r2SCAN+rVV10 gives SnGd<sub>2</sub>I<sub>2</sub> in P-3m1 an effective mass of electrons in the (001) plane of 0.23 m_0 and a c-axis electron effective mass of 1.1 m_0.